formula	symmetry	case	functional	remark	result
tetragonal Sr2CaBN3	No. 123	hydrogen at an interstitial site (H_i)	r2SCAN with HSE06 band edges	further charges may be stable	transition level (+1/-1) above Ev 1.65 eV; transition level (+1/-1) below Ec 0.05 eV
Sr2CaAg2Al7	R-3m	-	r2SCAN	-	spectral width of the hyperbolic regime 0.00 eV; average interband ε₂ between 800 and 2500 nm 34
ZrGeTe3Se	Cmc21	-	r2SCAN+rVV10	-	absolute value of the nuclear quadrupole coupling constant of germanium 54.2 MHz; frequency of the uppermost Ge NQR line 9.02 MHz; selenium electric field gradient (Vzz) 42.5 ×10²¹ V/m²; asymmetry parameter of the electric field gradient at Se 0.03
Sc10Ga3As3	P-62m	-	r2SCAN	-	magnetization 0.039 T; spin polarization P at the Fermi energy -8 %
orthorhombic BaCaPb	No. 62	-	r2SCAN	-	root-mean-square displacement of Ba along one axis at 298 K 0.130 angstrom; root-mean-square displacement of Ca along one axis at 298 K 0.122 angstrom; root-mean-square displacement of Pb along one axis at 298 K 0.115 angstrom
Mg3ZnSb8	C222	-	r2SCAN+rVV10	-	net magnetic moment μ 0.00 Bohr magnetons per atom
LaOF(001) covered by IrO2(110)	-	-	r2SCAN+rVV10	-	shortest interatomic distance across the interface 2.02 angstrom; interfacial dipole 0.54 eV
monoclinic Ba2La3S6	No. 12	-	r2SCAN+rVV10	-	barium 5d density of states at the Fermi energy per eV per barium atom 0.47; lanthanum 5d density of states at the Fermi energy per eV per lanthanum atom 0.61; lanthanum 4f density of states at the Fermi energy per eV per lanthanum atom 0.069; sulfur 3p density of states at the Fermi energy per eV per sulfur atom 0.037